Calculated properties

optB88-vdW gives YLi5F8 (#119) a unit cell volume (28 atoms) of 288.9 Å³.
DFT (r2SCAN) gives SiC (#166) a unit cell volume (hexagonal axes) of 131.4 Å³ and a number of atoms in the cell of 12.